Calculated properties

cubic ordered Mg0.75Cd0.25Te (P-43m) was studied in r2SCAN+rVV10, where its dω/dP of the highest-frequency phonon equals 8.2 cm-1/GPa, its Grüneisen parameter of the highest-frequency mode equals 1.19, its lowest mode Grüneisen constant from 50 cm-1 upwards equals -2.4 and its bulk modulus (K) equals 40 GPa.